- MgSb2Po2I4 (space group P3m1, No. 156): HSE06+D3 magnetic moment 0.00 μB/atom